DFT results

With r²SCAN, we obtain for TiSrGeO5 (P21/c) a total magnetic moment of 0.00 μB/formula unit. Calculations on AlLuSi (Cmcm) with GGA-PBE yield a magnetic moment per formula unit of 0.00 μB. With GGA-PBE, we obtain for FeTiSr2O6 (P4/mmm) a magnetic moment of 3.40 μB per formula unit. Calculations on ReSeS (C2/c) with vdW-DF-cx yield a net magnetic moment of 0.00 μB per formula unit. With r²SCAN, we obtain for Bi4Mg4PrLi (P3m1) (remark: 4f moments left out) a magnetic moment of 0.00 μB/formula unit. Calculations on HfInAuO5 (C2/c) with r²SCAN yield a total magnetic moment per formula unit of 0.00 μB. Calculations on NiAsSe3 (C2/m) with r2SCAN+rVV10 yield a magnetic moment of 0.00 μB per formula unit. With r²SCAN, we obtain for V3Hf4Mg4N11 (C2/m) a net magnetic moment of 0.00 μB per formula unit.